Calculated properties

| crystal | space group | system | method | remark | computed band gap [eV] | lab value |
|---|---|---|---|---|---|---|
| PbZnNiO4 | Imma | - | HSE06 | - | 1.51 | - |
| KBCF6 | P21/c | - | r2SCAN | - | 8.05 | - |
| PaAcCa2P4 | P2/m, No. 10 | - | HSE06 | - | 0.73 | - |
| RuW4Ta3 | Pmm2, No. 25 | - | HSEsol | - | 0.00 | - |
| Ir2SrB2 | Fddd, No. 70 | - | r2SCAN | - | 0.00 | - |
| Cr4CdCuSe8 | F-43m, No. 216 | - | HSE06 | - | 0.00 | - |
| SmP3O9 | C2221 | - | HSE06 | 4f levels left out | 7.57 | - |
| CaCs2IBr3 | Immm, No. 71 | - | HSE06 | - | 5.27 | - |
| Hg3Mg2S4Se | I-4m2, No. 119 | - | HSE12 | - | 1.70 | - |
| In4NP3 | R3m, No. 160 | - | HSE06 | - | 0.00 | - |
| Bi2Au6Ba | Immm, No. 71 | - | r²SCAN+rVV10 | - | 0.00 | - |
| chalcopyrite AlCuSe2 | - | uniaxial strain ε = -0.5% along [001] | r²SCAN0 | doubtful: the differences between the cells may be largely numerical noise or rounding | 3.27 | unstrained AlCuSe2 (chalcopyrite, I-42d): band gap = 2.71 eV |